* TaRuGe (P4/nmm): PET-MAD-S 1.6 (machine-learned potential) cell volume V (6 atoms) 96.14 Å³
* NiAu4 (I4/m): GGA-PBEsol unit cell volume (Z = 2) 157.2 Å³